With r2SCAN+U+rVV10, we obtain for NiSnF4 (C2) a Curie point temperature of 23 K, a mean-field transition temperature T$_{MF}$ of 45 K, a Weiss constant θ of -47 K and a spin-wave bandwidth of 12 meV.